First-principles data

DFT-HSE06 run on monoclinic Na₃Tm₂ScTe₆ (sodium thulium scandium telluride) (space group C2/m) (remark: 4f levels left out) finished: theoretical band gap Eg = 1.67 eV
DFT-r2SCAN run on tetragonal intermetallic Nb₂CoPd (space group P4/mmm) finished: K0 = 193 GPa
r²SCAN+rVV10 run on monoclinic Pt₂GeBi₃ (space group Pm) finished: density of states at the Fermi level with spin-orbit coupling = 0.28 per eV per atom
DFT-HSE06 run on Rh4NiZn, (100) film, about 13 Å thick (on the ordered crystal's own axes), with Fe for the outermost Ni (remark: doubtful) finished: electron work function = 4.70 eV
HSEsol run on rhombohedral ordered Mg₀.₅Cd₀.₅Br₂ (space group R3̄m) finished: net magnetic moment μ = 0.00 μB per atom
r²SCAN+rVV10 run on InSbSe (space group P2/m) finished: shear modulus = 18 GPa, E = 44 GPa
DFT-r2SCAN run on monoclinic gallium orthovanadate (space group Pc) finished: E_form = -2.29 eV/atom
r²SCAN+rVV10 run on monoclinic Ba₂GeAs₂ (space group P2₁/c), at T = 600 K finished: lattice heat conductivity = 0.94 W/(m K), monoisotopic lattice thermal conductivity = 0.94 W/(m K), lattice thermal conductivity at a crystallite size of 100 nm = 0.78 W/(m K), lattice thermal diffusivity = 0.71 mm²/s, constant-volume heat capacity = 1.32 MJ/(m³ K), heat-capacity-weighted anharmonic phonon linewidth as a percentage of frequency = 3.2
DFT-r2SCAN run on Y2MoO3(SeO3)3 (space group P-1), self-trapped hole finished: stabilisation energy of the self-trapped state = 0.62 eV, energy level above the valence band maximum = 1.69 eV, energy cost of the lattice distortion = 1.07 eV, hopping barrier = 0.62 eV
r²SCAN+rVV10 run on C32H26N2O4 (space group P-1) finished: E_form = -0.18 eV/atom
DFT-HSE06 run on tetragonal RbRuIrAs₂ (rubidium ruthenium iridium arsenide) (space group I4̄m2) finished: theoretical band gap Eg = 0.00 eV
DFT-r2SCAN run on Li6NBr3 (space group Ibca) finished: dNN(Li–N) = 1.92 angstrom, dNN(Li–Br) = 2.52 angstrom
DFT-PBEsol run on Zr2Fe2Al (space group C2/m) finished: D(E) averaged from about 0.4 eV below to about 0.4 eV above EF = 0.907 states/eV per atom
r²SCAN with HSE06 band edges run on orthorhombic ordered In₀.₅Al₀.₅N (space group Pna2₁), nitrogen vacancy, 4a position, fractional coordinates 0.1, 0.15, 0.41, equilibrated with the crystal's decomposition phases finished: defect formation energy at the valence band maximum (q = +3) = -0.83 eV, defect formation energy at the valence band maximum (q = +2) = -0.21 eV, defect formation energy at the valence band maximum (q = +1) = 0.47 eV, defect formation energy at the valence band maximum (q = 0) = 3.22 eV
DFT-r2SCAN run on tetragonal Y₂Ni₄RuGe₃ (yttrium nickel ruthenium germanide) (space group P4̄m2) finished: worst-axis ρ0λ = 31.1 ×10⁻¹⁶ Ω m², transport spin polarization Pt = 41 %
DFT-HSE06 run on cubic calcium fluorotitanate(110) (space group Fm3̄m), terminated by 2 F, with CaTiF₂ beneath, from the bulk band edges finished: surface ionization potential = 11.04 eV